Calculated properties

Ge$_2$HfZr (space group #166) was studied in DFT-r2SCAN, where its abs(C$_Q$) for Zr equals 1.12 MHz, its highest ν$_{NQR}$(Zr) equals 0.336 MHz, its principal component of the electric field gradient at the germanium site equals 0.10 ×10²¹ V/m², its Ge quadrupolar asymmetry parameter η$_Q$ equals 0.00, its abs(C$_Q$) for Ge equals 0.483 MHz and its highest ν$_{NQR}$(Ge) equals 0.081 MHz. α-O$_4$TeV (space group #14) was studied in r²SCAN+U+rVV10, where its calculated V(∂E$_g$^dir/∂V) equals 2.86 eV, its log-log slope of magnetic moment versus volume equals 0.14 and its bulk modulus −V(∂P/∂V) equals 37.5 GPa. AgMnInTe3 (space group P1) (-1.5% biaxial strain in the (100) plane) was studied in r²SCANh, where its calculated band gap equals 1.4 eV. Within r²SCAN+rVV10, C$_4$N$_4$Te (space group #19) is found to have an energy above the convex hull of 544 meV/atom, a cohesive energy of the solid of 5.31 eV atom⁻¹, a density of 2.71 g/cm^3 and a formation energy E$_f$ calculated with spin–orbit coupling (SOC) of 0.526 eV atom⁻¹. Within DFT-HSE06, the complex formed by a Zr substitutional on Al and a missing Al atom in wurtzite AlN is found to have a net magnetic moment of the defect with charge 0 of 2 μ_B, a net magnetic moment of the defect with charge -1 of 1 μ_B and a net magnetic moment of the defect with charge -2 of 0 μ_B. Within DFT-r2SCAN, PS$_2$Y$_3$ (space group #71) is found to have a lowest optical-branch frequency at the BZ center (negative for an imaginary mode) of 117.9 cm⁻¹. Within DFT-r2SCAN, Pt$_2$Sc$_2$Zr (space group #127) is found to have a mean Bader atomic volume of scandium of 11.0 Å^3, a mean Bader atomic volume of zirconium of 19.8 Å^3 and a mean Bader atomic volume of platinum of 28.4 Å^3. C$_2$La$_6$NS$_3$ (space group #12) was studied in DFT-r2SCAN, where its modulus of elasticity in shear equals 51.5 GPa, its E equals 131 GPa, its Poisson's coefficient ν equals 0.27, its density equals 5.82 g/cm^3, its bulk modulus −V(∂P/∂V) equals 94.5 GPa and its universal anisotropy index A^U equals 0.39.